First-principles data

r²SCAN run on Na5AgGe2S7 (C2/c, no. 15) finished: mean Bader basin volume (Na) = 10.0 Å³, mean Bader basin volume (Ag) = 25.1 Å³, mean Bader basin volume (Ge) = 12.8 Å³, mean Bader basin volume (S) = 33.7 Å³
r²SCAN run on Ba2YO3F (P4/nmm, no. 129) finished: energy above hull = 7 meV/atom, cohesive energy = 5.98 eV/atom, density = 5.49 g/cm³
r²SCAN run on Sc2NI (P63/mmc, no. 194) finished: volume = 17.8 Å³ per atom
r²SCAN run on half-Heusler TaRhSn finished: largest longitudinal e = 0.80 C/m², largest longitudinal d = 4.9 pC/N, largest shear d = 8.5 pC/N, size of hydrostatic d = 0.0 pC/N, largest longitudinal g = 20.2 mV m/N, largest thickness coupling k2 = 0.9 %
r²SCAN run on Ni9InSb2 (P4/mmm, no. 123) finished: states at the Fermi level = 0.36 per eV per atom
r2SCAN+U shifted to the HSE06 gap run on LuCoO2 (R-3m, no. 166) finished: refractive index at long wavelengths = 2.39, electronic permittivity = 5.72, refractive index at 589 nm = 2.89, birefringence at long wavelengths = 0.452, birefringence at 589 nm = 1.124, onset of direct absorption at 1 per μm = 1.96 eV
r2SCAN+rVV10 run on melt-quenched amorphous Te35Ge34Sb31 (remark: a learned potential made the glass; this method failed its lab check; its conductivities tend to be low) finished: Allen-Feldman thermal conductivity (600 K) = 0.160 W/(m K)
r2SCAN+rVV10 run on ordered W0.75Mo0.25Se0.5S1.5 (P3m1, no. 156), at a temperature of 600 K finished: cubic forces at classical thermal displacements percent of harmonic = 17, four phonon percent of heat carrying phonons scattering = 7, tunnelling percent of conductivity = 0.00